First-principles data

Calculations on W2Mo [I4/mmm] with DFT (PBE) yield a cell volume of 96.10 Å³ and a number of atoms in the cell of 6.